DFT results

Within DFT (PBEsol), Sr2Al3Sn (R-3m) is found to have a unit-cell volume (hexagonal axes) of 433.2 Å³ and a number of formula units Z of 3.

Within SG4, Hf2Nb2CN2 (Imm2) is found to have a unit-cell volume (Z = 2) of 175.7 Å³.